Simulation summary

G0W0 with the Bethe-Salpeter equation (from r2SCAN) run on hexagonal silver aluminum oxide (space group P6₃/mmc) (remark: estimated for the indirect exciton, with the direct one at 3.67 eV) finished: calculated optical energy gap from BSE on top of G0W0 = 2.52 eV [experimental value: AgAlO2 (orthorhombic β, Pna21): band gap 2.95 eV]